## Ir3NiCa2Ge4 (space group P-4m2, tetragonal)
r²SCAN results
volume of the conventional unit cell: 176.8 Å³
number of formula units Z: 1

## MgPd5Si (space group P4/mmm)
r²SCAN results
volume of the conventional unit cell: 106.8 Å³
number of formula units Z: 1
volume per atom: 15.26 Å³

## tristrontium tungstate (space group R-3, rhombohedral)
r²SCAN results
volume of the conventional unit cell (hexagonal axes): 960.0 Å³
number of formula units Z: 6

## ordered Cs0.5Rb0.25K0.25H (space group Cmmm, orthorhombic)
AM05 results
volume of the conventional unit cell (16 atoms): 471.3 Å³

## rock-salt scandium mononitride (space group Fm-3m, cubic)
PET-MAD-S 1.6 (machine-learned potential) results
volume of the conventional unit cell (Z = 4): 89.81 Å³
volume per atom: 11.23 Å³

## GaRh3 (space group I4/mmm)
GGA-PBEsol results
volume of the conventional unit cell: 108.4 Å³
number of atoms in the cell: 8
volume per atom: 13.55 Å³

## InTi3B (space group Pm-3m, cubic)
r²SCAN results
volume of the conventional unit cell (5 atoms): 80.65 Å³

## Hf2Al3YCa2O12 (space group I41/acd, tetragonal)
r²SCAN results
volume of the conventional unit cell (160 atoms): 1928 Å³
volume per atom: 12.05 Å³